Computed values

crystal; symmetry; method; λ at the reflectance dip [nm]; reflectance at the dip minimum [%]
intermetallic CaScZn2; P4/mmm; r2SCAN; 580; 47
calcium yttrium antimonide (CaYSb); I4/mmm; r2SCAN+rVV10; 700; 27
intermetallic BaCa5Au6; P2/m; r2SCAN; 480; 28
AuZn6Ga; P-1; r2SCAN; 640; 66
intermetallic ScIr6Ga5; Cmmm; r2SCAN; 510; 42
Ru3PdAl4; Pmmm; r2SCAN; 720; 40
erbium osmium boride (ErOsB4); Pbam; r2SCAN; 690; 37
intermetallic TaCoNiZn; F-43m; r2SCAN; 500; 42
intermetallic SrMgZn2In; Imm2; r2SCAN; 400; 52
GeSiSe3; P-31m; r2SCAN+rVV10; 480; 30
Sc2MnAlC; P4/mmm; r2SCAN; 500; 44
intermetallic ScCoPdSn; F-43m; r2SCAN; 390; 38
intermetallic BaRhZn3; Pm-3m; r2SCAN; 450; 35
Nb2AuC; R-3m; r2SCAN; 580; 46
Hf2Rh2Sn; P4/mbm; r2SCAN; 450; 48
intermetallic NiAgAl2; P4/mmm; r2SCAN; 570; 52
intermetallic LaRhAg; Pmma; r2SCAN; 410; 46
intermetallic TiFe2Zn; P4/mmm; r2SCAN; 450; 51
calcium ruthenium carbide (CaRu2C2); I4/mmm; r2SCAN; 670; 33
intermetallic ScRh6Sn4; P-6m2; r2SCAN; 500; 46
intermetallic Ba3Ag3Zn8; Immm; r2SCAN; 510; 52
Zr3Rh2Ir; Cmmm; r2SCAN; 490; 33
Sc2IrPt; P4/mmm; r2SCAN; 410; 26
Sr3Ag4Sn4; Immm; r2SCAN; 620; 38
cobalt platinum oxide (CoPt2O6); P-31m; r2SCAN+U; 630; 19
Ba6Ir2Au; P-31m; r2SCAN; 580; 34
Sn4BiSbTe2; P2/m; r2SCAN+rVV10; 660; 73
ordered IrIn0.5Ga0.5; P4/mmm; r2SCAN; 420; 39
intermetallic Sr2Rh3PtBi4; P-4m2; r2SCAN+rVV10; 420; 31
TmAgPb; P-62m; r2SCAN; 660; 49
strontium cobalt carbide (SrCoC); P21/c; r2SCAN; 720; 41
strontium rhodium gold germanide (Sr2RhAu3Ge4); P-4m2; r2SCAN; 420; 36